At the r2SCAN meta-GGA level, Nb₄GaS₈ [F4̄3m, cubic] shows a m_spin(Nb) of 0.00 μ_B.